DFT results

La<sub>2</sub>Mo<sub>2</sub>O<sub>7</sub> [I4<sub>1</sub>/a] was studied in r2SCAN+U, where its unit cell volume (Z = 4) equals 600.2 Å³.
BaAuGa [Pnma] was studied in HISS, where its cell volume equals 312.8 Å³ and its number of atoms in the cell equals 12.
Within r2SCAN, LaCN2I [P21/m] is found to have a unit cell volume of 187.7 Å³ and a number of formula units Z of 2.
Within SOGGA, Cs<sub>4</sub>Ca<sub>2</sub>MgZnAs<sub>4</sub> [I-42m] is found to have a unit cell volume of 757.1 Å³ and a number of formula units Z of 2.
Li4In2GaAs [R-3m] was studied in PBE, where its cell volume (hexagonal axes) equals 439.7 Å³ and its number of formula units Z equals 3.
MgCl2 [P-4m2] was studied in r2SCAN+rVV10, where its unit-cell volume equals 77.55 Å³ and its number of formula units Z equals 1.
Co3F4 [Fd-3m] was studied in r2SCAN+U, where its volume of the conventional unit cell (Z = 8) equals 702.2 Å³.
Tl<sub>4</sub>HgSe<sub>3</sub> [Ibam] was studied in r2SCAN+rVV10, where its volume of the unit cell (Z = 4) equals 913.9 Å³.
Within GFN1-xTB (tight binding), GaAl<sub>2</sub>As<sub>3</sub> [P3m1] is found to have a unit cell volume (6 atoms) of 134.6 Å³.
Within r2SCAN, ScTi<sub>5</sub>Ir<sub>6</sub> [Immm] is found to have a cell volume V (24 atoms) of 363.8 Å³.
WMo<sub>2</sub>N [P-1] was studied in r2SCAN, where its cell volume V (Z = 20) equals 1037 Å³.
Within rMS-RPBEl, TaTiW<sub>2</sub> [Fm-3m] is found to have a volume of the unit cell (Z = 4) of 260.4 Å³.
Within PBE, InGaAs<sub>2</sub> [P3m1] is found to have a conventional cell volume of 106.8 Å³ and a number of formula units Z of 1.
Within SOGGA11, Zr<sub>2</sub>FeSi<sub>3</sub> [P6<sub>3</sub>/mmc] is found to have a conventional cell volume (12 atoms) of 181.6 Å³ and a volume per atom of 15.14 Å³.
Ti2CrN3 [P-3m1] was studied in MACE-MPA-0 (machine-learned potential), where its unit cell volume (Z = 1) equals 54.60 Å³.
Within PET-MAD-S 1.6 (machine-learned potential), ZrGe<sub>2</sub>N<sub>4</sub> [R3m] is found to have a unit cell volume (hexagonal axes, 42 atoms) of 473.3 Å³.
Within MACE-MPA-0 (machine-learned potential), GeSb<sub>7</sub> [R3m] is found to have a unit cell volume (hexagonal axes, 24 atoms) of 751.4 Å³.
K3RbGe2As4 [Cm] was studied in PBEsol, where its cell volume (20 atoms) equals 618.9 Å³.
Within r2SCAN+rVV10, YMoGe [P4/nmm] is found to have a unit cell volume (6 atoms) of 118.2 Å³.
Cs<sub>4</sub>Ba<sub>3</sub>SrBi<sub>4</sub> [I-42m] was studied in r2SCAN, where its unit cell volume equals 1309 Å³ and its number of formula units Z equals 2.
In<sub>2</sub>B<sub>2</sub>As<sub>3</sub>Sb [P1] was studied in MS2, where its cell volume (8 atoms) equals 167.5 Å³ and its volume per atom equals 20.93 Å³.
Within PET-MAD-S 1.6 (machine-learned potential), La<sub>4</sub>PtSeS<sub>2</sub> [Cmmm] is found to have a unit cell volume of 432.7 Å³ and a number of atoms in the cell of 16.
ordered Ga<sub>0.25</sub>Al<sub>0.75</sub>P<sub>0.25</sub>Sb<sub>0.75</sub> [Pm] was studied in LDA, where its cell volume V (8 atoms) equals 207.4 Å³ and its volume per atom equals 25.93 Å³.
Within r2SCAN, Ti6In2S [P-62m] is found to have a conventional cell volume of 156.2 Å³ and a number of formula units Z of 1.